Simulation summary

Crystal, Symmetry, Method, Cell volume [Å³], Number of formula units Z
MnCoZn₄, Immm, PBEsol, 152.8, 2